Hf1 N3 Ti2 [I4/mmm, No. 139] / SevenNet-0 (machine-learned potential) / unit cell volume: 125.3 Å³ / number of atoms in the cell: 12